Calculated properties

We ran DFT-r2SCAN on a neutral Bi vacancy defect (VBi) in Ca₂BiO₂(AsO₄) [Cmc2₁, orthorhombic] (Bi-rich chemical potentials) and found that its defect formation energy without geometry optimisation is 8.27 eV and its change in total magnetic moment is 1 μB.

When CrPt₆Cu [P4/mmm, tetragonal] is calculated with DFT-r2SCAN, the formation enthalpy is -0.2 eV atom⁻¹.

We ran DFT-r2SCAN on V₇Ru [Im3̄m, cubic] and found that its C11 is 321 GPa and its C12 is 161 GPa.

We ran r2SCAN+rVV10 on Ba₃Sr₂Ir [C2/c, monoclinic] and found that its bulk resistivity times mean free path along the axis where the product is largest is 56.6 ×10⁻¹⁶ Ω m² and its current spin polarization is -10 %.

We ran DFT-r2SCAN on the (0 1 0) facet of Na₂GeS₃ [Cmc2₁, orthorhombic] and found that its surface energy per unit area is 0.3 J/m^2.

We ran DFT-r2SCAN on SrIr₂Zn₂B [P4/mmm, tetragonal] and found that its Zn NQCC (absolute value) is 17.3 MHz, its Zn NQR frequency ν_NQR (highest line) is 5.19 MHz, its EFG Vzz (B) is 2.15 ×10²¹ V/m², its quadrupole asymmetry parameter for boron is 0.00, its B NQCC (absolute value) is 2.11 MHz and its B NQR frequency ν_NQR (highest line) is 1.06 MHz.

When CsIn₃O₅ [Pnma, orthorhombic] is calculated with DFT-r2SCAN, the V/N is 16 Å^3/atom.

We ran DFT-HSE06 on CsScS₂ [P6₃/mmc, hexagonal] (uniaxial strain ∥ [11̄00]: -3%) and found that its lowest zone-center optical phonon frequency (negative if imaginary) is 47.29 cm-1.

When Nb₃VO₁₀ [Pm, monoclinic] is calculated with r2SCAN+D3(BJ), the V/N is 12 Å^3/atom.

We ran DFT-r2SCAN on the (0 1 5) facet of TaMn₂B₄ [Immm, orthorhombic] and found that its surface energy per unit area is 2.7 J/m^2.

We ran r2SCAN+rVV10 on Cu3Au(111) on S-ended Ti2SC(0001) (211 MAX structure) and found that its separation work is 1.68 J/m^2, its work of adhesion (limited to the metal's work of cohesion) is 1.68 J/m^2, its equilibrium wetting angle θeq is 88 deg and its interfacial separation is 2.20 Å.

When Cl on O's site in Na2PdP2O7 [C2/c] (site 8f at 0.19 0.48 0.39) is calculated with DFT-HSE06 (remark: further charges may be stable), the donor level (+1/0) above Ev is 2.77 eV and the donor level (+1/0) below Ec is 0.93 eV.